Calculated properties

## InZnZr4C2 in Amm2
r²SCAN results
unit-cell volume: 284.4 Å³
number of formula units Z: 2